{"formula": "MnGaPo2", "sg": "P-3m1, #164", "xc": "DFT-r2SCAN", "magnetic polarization (J = μ_0M) from r2SCAN [T]": 0.00}
{"formula": "MnFeSn4", "sg": "P4/nbm, #125", "xc": "DFT-r2SCAN", "magnetic polarization (J = μ_0M) from r2SCAN [T]": 0.00}
{"formula": "Hf2FeAl3", "sg": "P6_3/mmc, #194", "xc": "DFT-r2SCAN", "magnetic polarization (J = μ_0M) from r2SCAN [T]": 0.00}